Computed values

Crystal & Space group & System & Theory & Sommerfeld coefficient γ [mJ/(mol K²)] \\
\hline
rhombohedral Al$_{4}$Pt$_{3}$Co & R3, No. 146 & - & PBEsol+DMFT & 17.672 \\
tetragonal GaAgPdPt & P4mm, No. 99 & using the PtPdAgAl cell parameters & PBEsol+DMFT & 2.504 \\
rhombohedral Co$_{3}$Al & R$\bar{3}$m, No. 166 & - & PBEsol+DMFT & 52.48 \\
Y6CoBiSb & P-6 & +2% biaxial strain in the (10-10) plane & PBEsol+DMFT & 37.872 \\